Calculations on Ba4LaRu3O12 (Cm) with r2SCAN yield a distance to the convex hull of 5 meV atom⁻¹, an atomisation energy per atom of 5.60 eV per atom and a density of 6.45 g cm⁻³.
Calculations on rhombohedral MgIn2SnBr6 (R3, no. 146) with r²SCAN+rVV10 yield a distance to the convex hull of 70 meV atom⁻¹, an atomisation energy per atom of 2.94 eV per atom, a density of 4.39 g cm⁻³ and a DFT+SOC formation energy of -0.986 eV per atom.
Calculations on V3WS6 (P6322) with r2SCAN yield a distance to the convex hull of 234 meV atom⁻¹, an atomisation energy per atom of 4.92 eV per atom, a density of 5.43 g cm⁻³ and a DFT+SOC formation energy of -0.946 eV per atom.
With r2SCAN, we obtain for Na2Dy2B2TeO10 (P21/c) (remark: 4f levels left out) a distance to the convex hull of 0.0 meV atom⁻¹, a density of 5.52 g cm⁻³ and a DFT+SOC formation energy of -2.653 eV per atom.
Calculations on rhombohedral CsZn2CrBr8 (R-3, no. 148) with r²SCAN+U+rVV10 yield a distance to the convex hull of 49 meV atom⁻¹ and a density of 4.54 g cm⁻³.
With r2SCAN, we obtain for hexagonal Na2MgSn (P6_3/mmc, no. 194) a distance to the convex hull of 0.0 meV atom⁻¹, an atomisation energy per atom of 2.07 eV per atom, a density of 2.85 g cm⁻³ and a DFT+SOC formation energy of -0.285 eV per atom.
With r2SCAN, we obtain for rhombohedral NaInTa(PO4)3 (R3c, no. 161) a distance to the convex hull of 21 meV atom⁻¹, an atomisation energy per atom of 5.61 eV per atom, a density of 4.07 g cm⁻³ and a DFT+SOC formation energy of -2.511 eV per atom.
In experiments on LiSrGaN2 (monoclinic), the density is 4.914 g/cm³ (173 K, calculated from X-ray cell). With r2SCAN, we obtain for monoclinic LiSrGaN2 (C2/m, no. 12) a distance to the convex hull of 0.0 meV atom⁻¹, an atomisation energy per atom of 3.91 eV per atom and a density of 4.93 g cm⁻³.
With r2SCAN, we obtain for orthorhombic K5VO4F2 (Amm2, no. 38) a distance to the convex hull of 33 meV atom⁻¹, an atomisation energy per atom of 4.36 eV per atom and a density of 2.56 g cm⁻³.
Calculations on triclinic C16H13F6N5O (P1, no. 1) with r²SCAN+rVV10 yield a distance to the convex hull of 314 meV atom⁻¹, an atomisation energy per atom of 4.92 eV per atom and a density of 1.77 g cm⁻³.
With r²SCAN+rVV10, we obtain for HfGeS3 (Pnma) a distance to the convex hull of 5 meV atom⁻¹, an atomisation energy per atom of 5.19 eV per atom, a density of 5.02 g cm⁻³ and a DFT+SOC formation energy of -1.196 eV per atom.
Calculations on monoclinic C8H13NO6 (P2_1, no. 4) with r²SCAN+rVV10 yield a distance to the convex hull of 340 meV atom⁻¹, an atomisation energy per atom of 4.45 eV per atom and a density of 1.68 g cm⁻³.
Calculations on triclinic Na3LiRuO5 (P-1, no. 2) with r2SCAN yield a distance to the convex hull of 0.0 meV atom⁻¹, an atomisation energy per atom of 4.12 eV per atom and a density of 3.87 g cm⁻³.
Calculations on trigonal CaAg5SbO6 (P-31c, no. 163) with r2SCAN yield a distance to the convex hull of 0.0 meV atom⁻¹, an atomisation energy per atom of 3.87 eV per atom, a density of 7.09 g cm⁻³ and a DFT+SOC formation energy of -1.093 eV per atom.
With r²SCAN+rVV10, we obtain for rhombohedral RbTbIn2I6 (R3, no. 146) (remark: 4f levels left out) a distance to the convex hull of 63 meV atom⁻¹ and a density of 4.47 g cm⁻³.
With r2SCAN, we obtain for orthorhombic RbZnPuF6 (Imma, no. 74) a distance to the convex hull of 83 meV atom⁻¹, an atomisation energy per atom of 4.54 eV per atom, a density of 5.77 g cm⁻³ and a DFT+SOC formation energy of -3.330 eV per atom.
With r²SCAN+rVV10, we obtain for orthorhombic Tl2Ag2GeTe4 (Fmm2, no. 42) a distance to the convex hull of 0.0 meV atom⁻¹, an atomisation energy per atom of 2.99 eV per atom, a density of 7.52 g cm⁻³ and a DFT+SOC formation energy of -0.163 eV per atom.
Calculations on monoclinic Tl3TiCl7 (Cm, no. 8) with r²SCAN+rVV10 yield a distance to the convex hull of 71 meV atom⁻¹, an atomisation energy per atom of 3.44 eV per atom, a density of 4.79 g cm⁻³ and a DFT+SOC formation energy of -1.473 eV per atom.
With r²SCAN+rVV10, we obtain for orthorhombic PaI2Br2 (Pbam, no. 55) a distance to the convex hull of 55 meV atom⁻¹, an atomisation energy per atom of 3.90 eV per atom, a density of 5.39 g cm⁻³ and a DFT+SOC formation energy of -1.345 eV per atom.
With r²SCAN+rVV10, we obtain for trigonal NaBiMgCl6 (P-31c, no. 163) a distance to the convex hull of 1 meV atom⁻¹, an atomisation energy per atom of 3.25 eV per atom, a density of 3.38 g cm⁻³ and a DFT+SOC formation energy of -1.717 eV per atom.
With r2SCAN, we obtain for monoclinic Cs2BeO2 (C2/m, no. 12) a distance to the convex hull of 0.0 meV atom⁻¹, an atomisation energy per atom of 4.12 eV per atom and a density of 4.43 g cm⁻³.
With r²SCAN+rVV10, we obtain for monoclinic YAlSe3 (Cm, no. 8) a distance to the convex hull of 34 meV atom⁻¹, an atomisation energy per atom of 4.80 eV per atom and a density of 4.48 g cm⁻³.
Calculations on triclinic ScPSe2S2 (P-1, no. 2) with r²SCAN+rVV10 yield a distance to the convex hull of 5 meV atom⁻¹, an atomisation energy per atom of 4.20 eV per atom and a density of 3.48 g cm⁻³.
With r²SCAN+U, we obtain for monoclinic LiV2O3(PO4) (P2_1, no. 4) a distance to the convex hull of 65 meV atom⁻¹ and a density of 3.58 g cm⁻³.